{"compound": "UTa2C3", "space_group": "No. 164", "method": "r²SCAN", "remark": "the magnetic order is undecided", "magnetic moment per formula unit [μB]": 0.00}